Simulation summary

Task: estimate the PBEsol result for In2B3As3Sb2 (#44).
Answer: calculated band gap 0.00 eV

Task: estimate the r2SCAN result for Hf3WN6 (#36).
Answer: calculated band gap 2.01 eV